{"formula": "intermetallic V4W3Mo4", "sg": "C2/m", "xc": "r²SCAN", "vanadium 3d occupation number per atom": 3.9, "occupied V 3d band center relative to the Fermi level [eV]": -1.60, "tungsten 5d occupation number per atom": 5.0, "occupied W 5d band center relative to the Fermi level [eV]": -2.54, "molybdenum 4d occupation number per atom": 5.3, "occupied Mo 4d band center relative to the Fermi level [eV]": -2.55}
{"formula": "EuAl4S7 (europium aluminum sulfide)", "sg": "Pmn2_1", "xc": "HSE06", "computed minimum direct band gap [eV]": 3.37}